Computed values

Formula & Symmetry & Method & Second-order elastic constant C33 [GPa] & Second-order elastic constant C44 [GPa] & Poisson's ratio (Hill) & Polycrystalline longitudinal sound velocity [km/s] & vt (polycrystal) [km/s] & θD from the mean sound velocity [K] \\
\hline
La2RhNiB2N2 & P-4m2 & HSE & 301.7 & 74.06 & 0.292 & 6.052 & 3.279 & 459.5 \\